First-principles data

Formula, Space group, Theory, Mean interband ε″ (800–2500 nm)
Ni₄Y₂As₃P, #115, r2SCAN, 34
Ga₃CuY₃Ge₂, #189, r2SCAN, 32
Zn₅Hf, #189, r2SCAN, 34
TiNiH3, Cmcm, r2SCAN, 24
Ni₂LaSrAs₂, #164, r2SCAN, 18
La2RhPt, P21/m, r2SCAN, 19
Sc₄CSb₂, #139, r2SCAN, 21
In₂Pt₃PdTe₆, #164, r2SCAN+rVV10, 35
AlY₃, #71, r2SCAN, 31
Au₃Ag₃Cu₂, #71, r2SCAN, 19
Pd₂GeSi, #11, r2SCAN, 24
ZnHf₂Ge₄, #63, r2SCAN, 39